Calculations on monoclinic Mg8NiSc15O32 (C2/m) with PBE0 (remark: the magnetic order is undecided) yield a net magnetic moment of 1.00 μB/formula unit.
Calculations on hexagonal Mn2CoPd (P-6m2) with rSCAN (remark: not the ground state) yield a magnetic moment of 9.80 μB/formula unit.
With r2SCAN+rVV10, we obtain for triclinic CsZn4Ga5Se12 (P1) a total spin moment of 0.00 μB per formula unit.
With r²SCAN, we obtain for orthorhombic SrAg5Bi3 (Cmcm) a magnetic moment of 0.00 μB per formula unit.
With GGA-PBE, we obtain for monoclinic GaTeI (P2_1/c) a total spin moment of 0.00 μB/formula unit.
With r2SCAN+rVV10, we obtain for monoclinic NaPb2SbTe4 (P2/m) a total spin moment per formula unit of 0.00 μB.
With r²SCAN, we obtain for Y2Ni3Sn5 (Cmc21) a magnetic moment of 0.00 μB per formula unit.
With HSE, we obtain for tetragonal Ca4Mn4Sn3Ge (I4mm) (remark: not the ground state) a magnetic moment of 19.13 μB/formula unit.
With HSE, we obtain for geikielite (MgTiO3) (R-3) a total magnetic moment of 0.00 μB/formula unit.
Calculations on orthorhombic BaZrO(TeO3)2 (Ama2) with r2SCAN+rVV10 yield a net moment per formula unit of 0.00 μB.
Calculations on orthorhombic AgFe2F7 (Cmc2_1) with r2SCAN+U yield a total spin moment per formula unit of 0.00 μB.
With r²SCAN, we obtain for Bi3FeNb12O36 (P1) (remark: the magnetic order is undecided) a total spin moment of 5.00 μB/formula unit.
With r²SCAN, we obtain for orthorhombic Y3Co2 (Pnnm) a magnetic moment of 0.62 μB/formula unit.
With r2SCAN+U, we obtain for Ce(CO3)F (P-62c) a total magnetic moment of 1.00 μB per formula unit.
Calculations on trigonal Cs2Nb7O18 (P-3m1) with r²SCAN (remark: the magnetic order is undecided) yield a net magnetic moment of 0.38 μB/formula unit.
With HSE06+D3, we obtain for Cs4BiBr3 (Imma) a total magnetic moment of 0.00 μB per formula unit.
Calculations on orthorhombic Li2CuVS4 (Pma2) with r²SCAN yield a magnetic moment of 0.00 μB per formula unit.
Calculations on Heusler TiCo2Sn with HSE12 (remark: doubtful) yield a total spin moment per formula unit of 2.06 μB.
With PBE+U, we obtain for rutile FeF2 (P4_2/mnm) (remark: not the ground state) a net magnetic moment of 4.00 μB/formula unit.
Calculations on monoclinic K3TaSe5 (P2_1) with rev-vdW-DF2 yield a total magnetic moment of 0.00 μB per formula unit.
Calculations on triclinic Li2CuAuO4 (P-1) with r²SCAN yield a net magnetic moment of 0.00 μB per formula unit.
With HSE, we obtain for PbAl2TiO6 (P-3m1) a net magnetic moment of 0.32 μB/formula unit.
With PBEsol+SOC, we obtain for monoclinic V4I5Br3 (Cm) (remark: not the ground state) a magnetic moment per formula unit of 12.00 μB.
Calculations on triclinic V3PdSb3 (P1) with r2SCAN+rVV10 yield a net magnetic moment of 0.00 μB per formula unit.
Calculations on rhombohedral Ir2Pt2Ga3Ge4 (R-3m) with r²SCAN yield a total magnetic moment per formula unit of 0.00 μB.
With r²SCAN, we obtain for orthorhombic Zr2TaC3 (Immm) a total magnetic moment of 0.00 μB per formula unit.
Calculations on trigonal MgIrH3 (P-3m1) with r²SCAN yield a net magnetisation per formula unit of 0.00 μ_B.
With r²SCAN, we obtain for cubic Na3HO (Pm-3m) a net magnetisation per formula unit of 0.00 μ_B.
With r2SCAN+rVV10, we obtain for Ag5AlTe4 (P1) a magnetic moment of 0.00 μB/formula unit.
Calculations on monoclinic Ag3CoCu6Al2 (Cm) with r²SCAN (remark: another spin order may be lower) yield a magnetic moment per formula unit of 1.95 μB.
With GGA-PBEsol, we obtain for orthorhombic Sc5MoTcC7 (Amm2) a net moment per formula unit of 0.00 μB.
With HSEsol, we obtain for cubic Ni2TiSn (Fm-3m) a total magnetic moment of 0.00 μB per formula unit.